DFT results

Within HSE12, WAl (space group Fd-3m) is found to have a volume of the unit cell of 238.6 Å³ and a number of formula units Z of 8.
Within r2SCAN meta-GGA, CuIrZr2 (space group Pmc2_1) is found to have a volume of the unit cell (Z = 2) of 145.1 Å³.
Within DFT (PBEsol), NiCoRu2Si8 (space group Cm) is found to have a volume of the unit cell of 325.9 Å³ and a number of formula units Z of 2.
Within DFT (PBEsol), Au2Ba (space group P6/mmm) is found to have a volume of the unit cell of 82.53 Å³ and a number of formula units Z of 1.
sodium metagallate (NaGaO2) (space group R-3m) was studied in DFT (PBEsol), where its volume of the unit cell (hexagonal axes, Z = 3) equals 124.0 Å³.
Fe2ZrCP (space group Cmcm) was studied in r2SCAN meta-GGA, where its volume of the unit cell equals 242.2 Å³ and its number of formula units Z equals 4.
Within DFT (PBEsol), TiMn2ZnO6 (space group R3) is found to have a volume of the unit cell (hexagonal axes) of 296.6 Å³, a number of formula units Z of 3 and a volume per atom of 9.887 Å³.
Ga2Zn2Pt2Al (space group R-3m) was studied in PET-MAD-S 1.6 (machine-learned potential), where its volume of the unit cell (hexagonal axes, Z = 3) equals 325.4 Å³.
Within HSEsol, BiSbBr2 (space group C2/m) is found to have a volume of the unit cell (Z = 4) of 553.9 Å³ and a volume per atom of 34.62 Å³.
Within r²SCAN+rVV10, Mo2Y5O12 (space group C2/m) is found to have a volume of the unit cell (Z = 2) of 496.3 Å³.
Sn3Ge5C2 (space group Imm2) was studied in rev-vdW-DF2, where its volume of the unit cell equals 444.7 Å³ and its number of formula units Z equals 2.
Within PET-OMat-S (machine-learned potential), cubic BAs (space group F-43m) is found to have a volume of the unit cell of 111.9 Å³ and a number of atoms in the cell of 8.